DFT results

With optB88-vdW, we obtain for intermetallic Ag5Al2 [No. 139] a cell volume (14 atoms) of 236.8 Å³.
With GGA-PBE, we obtain for KClO3 [P213] a cell volume of 398.8 Å³, a number of atoms in the cell of 20 and a volume per atom of 19.94 Å³.
Calculations on 3R-tantalum disulfide [No. 160] with vdW-DF-cx yield a cell volume (hexagonal axes) of 170.9 Å³, a number of atoms in the cell of 9 and a volume per atom of 18.99 Å³.
With PET-OMAD-S (machine-learned potential), we obtain for intermetallic V2Mo13 [No. 2] a cell volume (15 atoms) of 225.1 Å³.
With r2SCAN+rVV10, we obtain for the cobalt indium selenide CoIn2Se4 [No. 82] a cell volume of 370.6 Å³ and a number of atoms in the cell of 14.
With r2SCAN+SOC, we obtain for the calcium bismuth bromide Ca2BiBr [No. 166] a cell volume (hexagonal axes, Z = 3) of 394.8 Å³.
With CHGNet 0.3.0 (machine-learned potential), we obtain for intermetallic UCo3 [No. 166] a cell volume (hexagonal axes, 36 atoms) of 482.2 Å³.
With GGA-PBEsol, we obtain for Ba1 Ge1 N1 [No. 166] a cell volume (hexagonal axes) of 428.6 Å³, a number of atoms in the cell of 18 and a volume per atom of 23.81 Å³.